Simulation summary

compound & symmetry & method & result \\
\hline
NiCu4Ag4 & I4/mmm & HSE06 & N(E) within ~0.2 eV of E$_{F}$ 0.240 states/eV per atom \\
CuNi$_{2}$SbO$_{6}$ & #1 & r2SCAN+U & average spin moment m$_{s}$ per Cu site including the moments it induces 0.80 Bohr magnetons \\